DFT results

Q: What does r²SCAN+rVV10 give for BaMnZnP (P4/nmm)?
A: The unscreened plasma energy of free electrons is 2.51 eV, the least unscreened plasma energy over polarisations is 1.24 eV, the lowest plasmon is 11.09 eV, the sunlight absorbed by an opaque piece is 51 %, the daylight through a 10 nm film is 46 % and the width of hyperbolic range is 0.00 eV.

Q: What does r2SCAN meta-GGA give for tetragonal AuFeMn2N (P4/mmm)?
A: The unscreened plasma energy of free electrons is 3.36 eV, the least unscreened plasma energy over polarisations is 3.24 eV, the lowest plasmon is 21.11 eV, the sunlight absorbed by an opaque piece is 51 %, the daylight through a 10 nm film is 28 % and the width of hyperbolic range is 0.00 eV.

Task: estimate the r2SCAN meta-GGA result for MgAuAl2 (Cmcm).
Answer: unscreened plasma energy of free electrons 6.03 eV, least unscreened plasma energy over polarisations 4.68 eV, sunlight absorbed by an opaque piece 36 %, daylight through a 10 nm film 15 % and mean interband ε2 from 800 to 2500 nm 24

Task: estimate the r2SCAN meta-GGA result for hexagonal Ni6ScGe6 (P6/mmm).
Answer: unscreened plasma energy of free electrons 2.88 eV, least unscreened plasma energy over polarisations 2.21 eV, lowest plasmon 18.20 eV, sunlight absorbed by an opaque piece 46 %, daylight through a 10 nm film 24 % and width of hyperbolic range 0.00 eV

Task: estimate the r2SCAN meta-GGA result for trigonal GaCd2Ca3 (P-3m1).
Answer: unscreened plasma energy of free electrons 5.41 eV, lowest plasmon 10.44 eV, plasmonic quality −ε1/ε2 at 633 nm 0.63, sunlight absorbed by an opaque piece 31 %, daylight through a 10 nm film 39 % and width of hyperbolic range 0.00 eV

Task: estimate the r2SCAN meta-GGA result for orthorhombic Rh5Nb (Cmmm).
Answer: unscreened plasma energy of free electrons 5.30 eV, least unscreened plasma energy over polarisations 4.50 eV, lowest plasmon 9.72 eV, plasmonic quality −ε1/ε2 at 633 nm 0.34, sunlight absorbed by an opaque piece 28 % and daylight through a 10 nm film 10 %

Task: estimate the r2SCAN meta-GGA result for rhombohedral NiCo3Mg2 (R-3m).
Answer: unscreened plasma energy of free electrons 5.89 eV, least unscreened plasma energy over polarisations 5.42 eV, lowest plasmon 12.43 eV, plasmonic quality −ε1/ε2 at 633 nm 0.68, sunlight absorbed by an opaque piece 30 % and daylight through a 10 nm film 27 %

Task: estimate the r2SCAN meta-GGA result for monoclinic Zn6Pt5Rh (P2/m).
Answer: unscreened plasma energy of free electrons 6.78 eV, least unscreened plasma energy over polarisations 5.95 eV, lowest plasmon 16.81 eV, plasmonic quality −ε1/ε2 at 633 nm 0.38, sunlight absorbed by an opaque piece 35 % and daylight through a 10 nm film 30 %

Task: estimate the r2SCAN meta-GGA result for monoclinic Mo3W8Ta (C2/m).
Answer: unscreened plasma energy of free electrons 6.82 eV, least unscreened plasma energy over polarisations 6.71 eV, lowest plasmon 10.53 eV, sunlight absorbed by an opaque piece 37 %, daylight through a 10 nm film 17 % and width of hyperbolic range 0.00 eV

Q: What does r2SCAN meta-GGA give for tetragonal Ni9Hf2Ge (P4/mmm)?
A: The unscreened plasma energy of free electrons is 2.08 eV, the least unscreened plasma energy over polarisations is 1.60 eV, the lowest plasmon is 16.04 eV, the plasmonic quality −ε1/ε2 at 633 nm is 0.15, the sunlight absorbed by an opaque piece is 39 % and the daylight through a 10 nm film is 17 %.

Task: estimate the r2SCAN meta-GGA result for tetragonal RuNb2B2 (P4/mbm).
Answer: unscreened plasma energy of free electrons 4.37 eV, least unscreened plasma energy over polarisations 4.00 eV, lowest plasmon 22.89 eV, sunlight absorbed by an opaque piece 40 %, daylight through a 10 nm film 20 % and width of hyperbolic range 0.00 eV

Q: What does r2SCAN meta-GGA give for cubic GaPdRhHf (F-43m)?
A: The unscreened plasma energy of free electrons is 4.71 eV, the lowest plasmon is 14.64 eV, the sunlight absorbed by an opaque piece is 47 %, the daylight through a 10 nm film is 41 % and the mean interband ε2 from 800 to 2500 nm is 26.